HSEsol run on LaMn3O4 (Pm-3n, cubic) finished: unit cell volume = 206.8 Å³, number of atoms in the cell = 16
GGA-PBE run on SnCdTeSe (C2, monoclinic) finished: cell volume V (Z = 4) = 459.4 Å³
r2SCAN+rVV10 run on Bi2ScU3Te3 (P63/mcm, hexagonal) finished: cell volume V (18 atoms) = 506.2 Å³, volume per atom = 28.12 Å³
r²SCAN run on LiTl2AlF6 (Fm-3m, cubic) finished: cell volume = 539.6 Å³, number of atoms in the cell = 40
r²SCAN run on Sc3V3CH (Cm, monoclinic) finished: cell volume V = 969.6 Å³, number of formula units Z = 8, volume per atom = 15.15 Å³
GGA-PBEsol run on K2AuAsCl6 (Fm-3m, cubic) finished: volume of the unit cell = 1049 Å³, number of atoms in the cell = 40
r2SCAN+rVV10 run on Mg2ScTe4 (R-3m, rhombohedral) finished: cell volume (hexagonal axes) = 621.6 Å³, number of formula units Z = 3
B3PW91 run on YInAl2N4 (I-4, tetragonal) finished: unit cell volume = 211.6 Å³, number of formula units Z = 2
PET-MAD-S 1.6 (machine-learned potential) run on RaAgSH (P4/nmm, tetragonal) finished: unit cell volume (Z = 2) = 184.0 Å³
r2SCAN+rVV10 run on CuGa2Te4 (I-42m, tetragonal) finished: volume of the unit cell (14 atoms) = 402.1 Å³
GGA-PBEsol run on ordered Cd0.8Zn0.2S0.6Te0.4 (Cm, monoclinic) finished: unit-cell volume (20 atoms) = 541.3 Å³, volume per atom = 27.07 Å³
r²SCAN run on Sc16RuAl47 (I4/mmm, tetragonal) finished: unit cell volume = 2179 Å³, number of atoms in the cell = 128, volume per atom = 17.02 Å³
r²SCAN run on Na4PaU3S8 (R-3m) finished: unit cell volume (hexagonal axes, 48 atoms) = 1123 Å³
DFT-LDA run on ordered CdSe0.5Te0.5 (P3m1, trigonal) finished: cell volume = 122.0 Å³, number of atoms in the cell = 4
PET-OMat-S (machine-learned potential) run on MgFePdPt (Pmm2) finished: unit cell volume (16 atoms) = 240.3 Å³
rVV10 run on NiTe (nickel monotelluride) (R-3m, rhombohedral) finished: unit cell volume (hexagonal axes) = 266.6 Å³, number of atoms in the cell = 12, volume per atom = 22.22 Å³
GGA-PBE run on Ag2As2SnS6 (P-3, trigonal) finished: cell volume V = 269.4 Å³, number of atoms in the cell = 11, volume per atom = 24.49 Å³
SevenNet-0 (machine-learned potential) run on stishovite (SiO2) (P42/mnm) finished: unit cell volume (6 atoms) = 48.21 Å³
r²SCAN run on Ba6O5F (C2/m, monoclinic) finished: cell volume = 509.0 Å³, number of atoms in the cell = 24
r²SCAN run on ScTiCuBe3 (R3m) finished: volume of the unit cell (hexagonal axes, 18 atoms) = 223.9 Å³, volume per atom = 12.44 Å³
r²SCAN run on Y2Fe3Si (P63/mmc, hexagonal) finished: unit cell volume = 199.2 Å³, number of atoms in the cell = 12, volume per atom = 16.60 Å³
r²SCAN run on FeGaAlSe4 (P222, orthorhombic) finished: unit cell volume (7 atoms) = 169.6 Å³
GGA-PBEsol run on ScB4P5 (R3m) finished: unit cell volume (hexagonal axes) = 396.7 Å³, number of formula units Z = 3, volume per atom = 13.22 Å³
CHGNet 0.3.0 (machine-learned potential) run on LiMn3O6 (C2/m, monoclinic) finished: cell volume V (20 atoms) = 231.5 Å³